amorphous Fe70Si20P5Zr5
functional: r2SCAN
remark: a learned potential made the glass; this method failed its lab check
κ$_{ph}$ at 300 K: 0.84 W/mK

nickel-cobalt-iron-boron metallic glass (38 at.% Ni, 30 at.% Co, 20 at.% Fe and 12 at.% B)
functional: r2SCAN
remark: a learned potential made the glass; some cells are partly ordered; this method failed its lab check
κ$_{ph}$ at 300 K: 0.98 W/mK

cobalt-niobium-silicon-boron metallic glass (58 at.% Co, 16 at.% Nb, 16 at.% Si and 10 at.% B)
functional: r2SCAN
remark: a learned potential made the glass; this method failed its lab check
κ$_{ph}$ at 300 K: 0.76 W/mK

iron-boron-carbon metallic glass (79 at.% Fe, 15 at.% B and 6 at.% C)
functional: r2SCAN
remark: a learned potential made the glass; this method failed its lab check
κ$_{ph}$ at 300 K: 0.93 W/mK

nickel-aluminum-phosphorus metallic glass (82 at.% Ni, 5 at.% Al and 13 at.% P)
functional: r2SCAN
remark: a learned potential made the glass; this method failed its lab check
κ$_{ph}$ at 300 K: 0.95 W/mK

iron-cobalt-molybdenum-tantalum metallic glass (42 at.% Fe, 31 at.% Co, 15 at.% Mo and 12 at.% Ta)
functional: r2SCAN
remark: a learned potential made the glass; some cells are partly ordered; this method failed its lab check
κ$_{ph}$ at 300 K: 0.68 W/mK